Computed values

Within PBEsol, monoclinic MgAgAlTe3 (No. 8) (remark: doubtful) is found to have a hole mass (harmonic mean over directions) of 0.606 m_e.

Within r2SCAN, triclinic ScGaNb2O8 (No. 2) (remark: doubtful) is found to have a hole mass (harmonic mean over directions) of 2.976 m_e.

Within rVV10, C7H6P2 (P21) (remark: doubtful: the cell isn't fully relaxed) is found to have a hole mass (harmonic mean over directions) of 3.217 m_e.

Within r2SCAN, MnCd3Te4 (P-43m) (remark: not the ground state) is found to have a hole mass (harmonic mean over directions) of 0.215 m_e, a highest zone-centre vibration of the computed cell of 181.6 cm⁻¹, a largest spin moment on one atom of 4.531 μB and an energy of mixing from CdTe and MnTe in the F-43m structure of -8.201 meV/atom.

triclinic C6H5IN2 (No. 2) was studied in r2SCAN+D3(BJ) (remark: doubtful), where its hole mass (harmonic mean over directions) equals 3.460 m_e.

trigonal HfZrTiSe6 (No. 149) was studied in r2SCAN, where its hole mass (harmonic mean over directions) equals 0.228 m_e.

tetragonal Ag2SbAlTe4 (No. 82) was studied in BEEF-vdW, where its hole mass (harmonic mean over directions) equals 0.491 m_e.

K2BeO2 (I4/mmm) was studied in PBEsol (remark: doubtful), where its hole mass (harmonic mean over directions) equals 2.441 m_e.

Within HSE06+D3, triclinic C8H8N18O8 (No. 2) (+2% biaxial strain in (001), no Poisson relaxation) (remark: doubtful: the result may have an error that comes from the set-up or the analysis) is found to have a hole mass (harmonic mean over directions) of 5.538 m_e.

monoclinic CaCdAs (No. 12) was studied in OFR2, where its hole mass (harmonic mean over directions) equals 0.572 m_e.

tetragonal AlPS4 (aluminum thiophosphate) (No. 82) was studied in r2SCAN+D3(BJ) (remark: doubtful), where its hole mass (harmonic mean over directions) equals 0.936 m_e.

Mg6SSe5 (C2/m) was studied in r2SCAN+D4, where its hole mass (harmonic mean over directions) equals 0.425 m_e.

triclinic C22H12S4 (No. 2) was studied in r2SCAN+rVV10 (remark: doubtful: the cell isn't fully relaxed), where its hole mass (harmonic mean over directions) equals 3.776 m_e.

ZnZrO3 (Pnma) was studied in r2SCAN+D3(BJ)-ATM, where its hole mass (harmonic mean over directions) equals 1.029 m_e.

Within PBEsol, rhombohedral In4Ga2AlP7 (No. 160) (uniaxial [1-100] strain of +1%) is found to have a hole mass (harmonic mean over directions) of 0.184 m_e, an energy relative to the unstrained cell of 0.699 meV/atom and a uniaxial stress, positive in tension of 1.003 GPa.

Within PBEsol, monoclinic Ag4Hg2SiGeS8 (No. 6) is found to have a hole mass (harmonic mean over directions) of 0.408 m_e, a median energy of the optical transitions of 4.338 eV and an energy of mixing from Ag2HgSiS4 and Ag2HgGeS4 in the Pmn21 structure of 0.514 meV/atom.

tetragonal Rb2Na2SeTe (No. 99) was studied in LDA (remark: doubtful), where its hole mass (harmonic mean over directions) equals 0.926 m_e.

tetragonal MgCdSe2 (No. 122) was studied in MGGAC, where its hole mass (harmonic mean over directions) equals 0.524 m_e.

tetragonal Fr2MnI2Cl4 (No. 139) was studied in HISS, where its hole mass (harmonic mean over directions) equals 0.593 m_e and its largest spin moment on one atom equals 3.792 μB.

Within LDA, monoclinic K4NaLiB2P4 (No. 8) (P = 1 GPa) is found to have a hole mass (harmonic mean over directions) of 0.954 m_e.

orthorhombic KNaMgSiS4 (No. 23) was studied in AM05, where its hole mass (harmonic mean over directions) equals 1.241 m_e.

Within PBEsol+D3, monoclinic In3Ga2AlP6 (No. 6) (applied [010]–[100] shear of +4.5%) is found to have a hole mass (harmonic mean over directions) of 0.211 m_e.

Within r2SCAN, NaBi2NbO6 (P21/c) (remark: doubtful) is found to have a hole mass (harmonic mean over directions) of 0.833 m_e.

Ag2CdSiS3Te (Cm) (+2.4% biaxial strain in the (001) plane) was studied in LAK, where its hole mass (harmonic mean over directions) equals 0.902 m_e, its energy relative to the unstrained cell equals 4.935 meV/atom and its mean in-plane stress, positive in tension equals 1.252 GPa.